Calculated properties

formula & symmetry & theory & valence split off energy [eV] & valence spin splitting [meV] & valence spin splitting coefficient α [eV Å] & conduction spin splitting [meV] & conduction spin splitting coefficient α [eV Å] \\
\hline
chalcopyrite silver indium selenide & - & r²SCAN + SOC & 0.20 & 8 & 0.26 & 0.00 & 0.12 \\
Tl4HgU3O12 & Im-3m & r²SCAN + SOC & 0.077 & 0.00 & 0.00 & 0.00 & 0.00 \\